Calculated properties

compound; space group; functional; optical absorption per unit volume of a small spherical particle in water between 400 and 700 nm [μm²/μm³]; optical absorption per unit volume of a small spherical particle in water between 700 and 1350 nm [μm²/μm³]
Ca2In2Bi3; No. 12; r2SCAN+rVV10; 11; 4.0
Sr2Pd6In; No. 12; r²SCAN; 21; 5.8
Pt9Cu2Au; No. 123; r²SCAN; 14; 2.3
Zr2Pt9Al; No. 123; r²SCAN; 8.1; 2.5
Rh2ZrSi; Cmcm; r²SCAN; 13; 4.2
Ba2Pd3Ga4Ge; P-4m2; r²SCAN; 25; 4.4
TbRhZn; No. 62; r²SCAN; 14; 5.3
SrRhIrSi2; I-4m2; r²SCAN; 18; 7.0
IrAuSn4; No. 123; r²SCAN; 14; 5.0
YW2Si2C; No. 123; r²SCAN; 14; 5.6
MgIr2Al; No. 225; r²SCAN; 19; 9.9
SrCoAl4; No. 51; r²SCAN; 13; 4.2
Ba3Sr2Mg2Au4; No. 164; r2SCAN+rVV10; 56; 5.6
BaMgZnSn2; No. 119; r²SCAN; 12; 3.9
Zr6MoRh; No. 139; r²SCAN; 12; 5.0
CaAuIn4; No. 51; r²SCAN; 11; 3.0
Au5In2Al; No. 8; r²SCAN; 15; 2.7
Sc4Ir3Pt; No. 123; r²SCAN; 24; 3.7
La3Ir2Pd2Sn4; Immm; r²SCAN; 16; 6.7
Ba2Pd6ZnBi; No. 12; r²SCAN; 20; 5.8
MnIrPdAl; I-4m2; r²SCAN; 13; 3.3
Sc4Sn2CN; P-3m1; r²SCAN; 18; 5.0
CuAgAu4; No. 12; r²SCAN; 33; 1.0
Cu2Au3Zn4; No. 12; r²SCAN; 20; 1.9
ScIrPdGa; I-4m2; r²SCAN; 17; 4.2
TaNb4Sn; No. 12; r²SCAN; 12; 4.4
LaCoIn2; Cmcm; r²SCAN; 11; 4.9
Ag2AuGa; No. 123; r²SCAN; 21; 2.2
BaRh; Pnma; r²SCAN; 14; 4.1
Y2Cu3Zn2; No. 12; r²SCAN; 24; 4.8
Pd6GaBi; No. 123; r²SCAN; 11; 2.6
HfTi3Pd2; P4mm; r²SCAN; 15; 3.8